Simulation summary

Formula & Symmetry & System & Method & Remark & Result \\
\hline
As1 Mn2 & Pnma, #62 & - & r²SCAN & - & electrons per atom (filled shells, Mn 3d) 5.6; band centre from the Fermi level (filled shells, Mn 3d) -3.36 eV; electrons per atom (filled shells, As 4s) 1.7; band centre from the Fermi level (filled shells, As 4s) -12.67 eV; electrons per atom (filled shells, As 4p) 4.3; band centre from the Fermi level (filled shells, As 4p) -4.77 eV \\
As4 Be1 Cd1 Sn2 & I-4, #82 & beryllium vacancy & r2SCAN+rVV10 with HSE06 band edges & further charges may be stable & transition level above valence band (0/-2) 0.17 eV; transition level below conduction band (0/-2) 0.67 eV \\